Simulation summary

With PET-OMAD-S (machine-learned potential), we obtain for PbMgSnS<sub>3</sub> (space group P3m1) a cell volume V (6 atoms) of 133.3 Å³ and a volume per atom of 22.21 Å³.